Simulation summary

Within r2SCAN, monoclinic LiGaH4 (lithium tetrahydrogallate) (space group #15) is found to have a unit cell volume (24 atoms) of 260.9 Å³ and a volume per atom of 10.87 Å³. monoclinic SnGeSiO6 (space group #3) was studied in PBE, where its unit cell volume (Z = 1) equals 160.1 Å³ and its volume per atom equals 17.79 Å³. Within r2SCAN, Mo3FeNi2N (space group Fd-3m) is found to have a unit cell volume of 1346 Å³ and a number of formula units Z of 16. trigonal cadmium mercury zinc telluride CdHg3Zn2Te6 (space group #156) was studied in PBEsol, where its unit cell volume equals 388.1 Å³, its number of formula units Z equals 1 and its volume per atom equals 32.34 Å³. tetragonal Ti4SiSb2 (space group #140) was studied in PBE, where its unit cell volume (Z = 4) equals 522.2 Å³. Within PBE, orthorhombic Ga2AlAsSb2 (space group #44) is found to have a unit cell volume (Z = 2) of 333.7 Å³. Within r2SCAN+rVV10, rhombohedral barium nickel oxide Ba4NiO6 (space group #167) is found to have a unit cell volume (hexagonal axes) of 1098 Å³ and a number of formula units Z of 6. Within PET-MAD-S 1.6 (machine-learned potential), bcc elemental sodium is found to have a unit cell volume (2 atoms) of 75.27 Å³. Within r2SCAN, orthorhombic barium copper oxide Ba4Cu2O7 (space group #65) is found to have a unit cell volume (Z = 2) of 500.0 Å³ and a volume per atom of 19.23 Å³. rhombohedral AgNO3 (lunar caustic) (space group #167) was studied in LDA, where its unit cell volume (hexagonal axes) equals 354.5 Å³ and its number of formula units Z equals 6. hcp metallic silver was studied in GFN1-xTB (tight binding), where its unit cell volume equals 37.86 Å³ and its number of atoms in the cell equals 2. Within r2SCAN, hexagonal thulium ruthenium boride TmRu3B2 (space group #191) is found to have a unit cell volume (6 atoms) of 77.40 Å³. tetragonal Ca7PbO4Po4 (space group #121) was studied in PBEsol, where its unit cell volume (Z = 2) equals 764.1 Å³. tetragonal rubidium cesium copper bromide RbCsCuBr4 (space group #119) was studied in r2SCAN, where its unit cell volume equals 549.3 Å³, its number of formula units Z equals 2 and its volume per atom equals 39.23 Å³. tetragonal CS2 (carbon bisulfide) (space group #136) was studied in HSE06+D3, where its unit cell volume (6 atoms) equals 186.1 Å³. Within HSE06, tetragonal lithium strontium arsenide LiSrAs (space group #129) is found to have a unit cell volume of 139.8 Å³ and a number of formula units Z of 2. Within MEAM (force field), tetragonal intermetallic Mn2FeCo (space group #119) is found to have a unit cell volume of 94.09 Å³, a number of atoms in the cell of 8 and a volume per atom of 11.76 Å³. hexagonal lanthanum ruthenium platinum boride La2Ru3Pt3B4 (space group #191) was studied in PET-OMat-S (machine-learned potential), where its unit cell volume equals 170.4 Å³ and its number of formula units Z equals 1. monoclinic Ge2Bi2S2Te3 (space group #8) was studied in rev-vdW-DF2, where its unit cell volume equals 515.3 Å³, its number of formula units Z equals 2 and its volume per atom equals 28.63 Å³. rock-salt titanium(IV) carbide was studied in AM05, where its unit cell volume (Z = 4) equals 78.91 Å³ and its volume per atom equals 9.864 Å³. monoclinic intermetallic Au2CuPd7Sn2 (space group #8) was studied in PBEsol, where its unit cell volume equals 372.5 Å³ and its number of atoms in the cell equals 24. trigonal magnesium indium zirconium nitride MgInZr4N3 (space group #156) was studied in r2SCAN, where its unit cell volume equals 142.1 Å³ and its number of atoms in the cell equals 9. Within HSE06, trigonal BaSr2Al2HfO8 (space group #147) is found to have a unit cell volume (Z = 1) of 198.1 Å³ and a volume per atom of 14.15 Å³. hexagonal rubidium cadmium iodide RbCdI3 (space group #186) was studied in r2SCAN, where its unit cell volume equals 427.7 Å³ and its number of formula units Z equals 2. Within r2SCAN, cubic NaBaSrO6At (space group #216) is found to have a unit cell volume of 590.8 Å³ and a number of atoms in the cell of 40. Within vdW-DF-cx, Al2SnBi2 (space group I4/mmm) is found to have a unit cell volume of 265.5 Å³ and a number of atoms in the cell of 10. Within optB86b-vdW, tetragonal calcium copper silicide CaCuSi3 (space group #107) is found to have a unit cell volume (10 atoms) of 169.7 Å³. Within PBEsol, cubic intermetallic Ti2AgGa (space group #225) is found to have a unit cell volume of 256.9 Å³ and a number of formula units Z of 4. tetragonal bismuth platinum bromide BiPtBr (space group #129) was studied in r2SCAN+D4, where its unit cell volume equals 152.7 Å³, its number of atoms in the cell equals 6 and its volume per atom equals 25.45 Å³. AgZn5 (space group Cmmm) was studied in r2SCAN, where its unit cell volume equals 176.2 Å³ and its number of atoms in the cell equals 12. triclinic C14H10Co2O10 (space group #2) was studied in r2SCAN+rVV10, where its unit cell volume equals 835.2 Å³ and its number of atoms in the cell equals 72. rhombohedral strontium titanium nitride SrTiN2 (space group #166) was studied in PET-MAD-S 1.6 (machine-learned potential), where its unit cell volume (hexagonal axes, Z = 3) equals 153.5 Å³.